DFT results

Task: estimate the AM05 result for L12 CrPt3.
Answer: unit cell volume 57.24 Å³ and number of formula units Z 1

Q: What does GGA-PBEsol give for LiBiHfTiO6 (R3)?
A: The unit cell volume (hexagonal axes) is 362.3 Å³ and the number of atoms in the cell is 30.

Task: estimate the r²SCAN+rVV10 result for PbBrCl3 (C2/m).
Answer: unit cell volume 574.6 Å³ and number of formula units Z 4

Q: What does MACE-MPA-0 (machine-learned potential) give for Cs2Bi2O5 (P1) (remark: doubtful: it relaxed to a cell whose proportions differ from the given one's by over 8%)?
A: The unit cell volume is 219.0 Å³, the number of atoms in the cell is 9 and the volume per atom is 24.33 Å³.

Task: estimate the r²SCAN result for Ba3GeO5 (P4/ncc).
Answer: unit cell volume (36 atoms) 628.9 Å³ and volume per atom 17.47 Å³

Q: What does r²SCAN give for tetragonal TiIr?
A: The unit cell volume (2 atoms) is 29.74 Å³ and the volume per atom is 14.87 Å³.

Q: What does r²SCAN give for Re2AlB (P63/mmc)?
A: The unit cell volume is 101.8 Å³, the number of formula units Z is 2 and the volume per atom is 12.72 Å³.

Q: What does PET-OMat-S (machine-learned potential) give for Sr4Cd (Pm-3m)?
A: The unit cell volume is 265.8 Å³ and the number of atoms in the cell is 5.